With the Bethe-Salpeter equation for an X-ray absorption spectrum (on r²SCAN's bands), we obtain for SrP₆N₁₂H₄ (Cmce) (element: N) (remark: at one of N's 4 sites) a σ_abs at the first N K-edge XAS peak (BSE) of 2.59 Mb.